Simulation summary

cubic Ba2PtAuZn6 (Fm-3m) by DFT-r2SCAN => spin polarisation at Fermi level 28 %